1. Cs2CuMnI2Cl4 (Fmmm): DFT-r2SCAN (remark: doubtful: the cell and its end members may not have kept one structure) mixing energy relative to Cs$_{2}$CuMnCl$_{6}$ and Cs$_{2}$CuMnI$_{6}$ in the I4/mmm structure 20.73 meV per atom